{"compound": "amorphous Si87N13 at 2.238 g/cm³", "method": "r2SCAN with HSE06's shift", "remark": "a learned potential made the glass; this method failed a lab check: refractive index", "refractive index at 633 nm": 3.865}
{"compound": "glassy In₀.₄₂Zn₀.₃₅Ga₀.₂₃O₁.₃₂", "method": "r2SCAN with HSE06's shift", "remark": "a learned potential made the glass", "refractive index at 633 nm": 2.090}
{"compound": "glassy In₀.₄₁Sn₀.₃₂Zn₀.₂₇O₁.₅₂", "method": "r2SCAN with HSE06's shift", "remark": "a learned potential made the glass", "refractive index at 633 nm": 2.108}
{"compound": "amorphous Sn59Al25Ga16 oxide", "method": "r2SCAN with HSE06's shift", "remark": "a learned potential made the glass", "refractive index at 633 nm": 1.970}
{"compound": "glassy Zn₀.₇Sn₀.₁₈In₀.₁₂O₁.₂₄", "method": "r2SCAN with HSE06's shift", "remark": "a learned potential made the glass", "refractive index at 633 nm": 2.098}
{"compound": "glassy Zn₀.₆₄Si₀.₂₈In₀.₀₈O₁.₃₂", "method": "r2SCAN with HSE06's shift", "remark": "a learned potential made the glass", "refractive index at 633 nm": 1.813}